Computed values

| crystal | space group | theory | remark | result |
|---|---|---|---|---|
| AgH3SO5 | P1 | DFT-r2SCAN | - | net magnetic moment 0.00 μB/formula unit |
| spinel Fe2GeO4 | - | DFT-r2SCAN | - | magnetic moment 8.00 μB/formula unit |
| LiCrAsBr | P3m1 | revPBE | another spin order may be lower | net magnetic moment 3.0 μB per formula unit |
| Ge2O7B2 | Cm | DFT-r2SCAN | - | magnetic moment per formula unit 0.00 μB |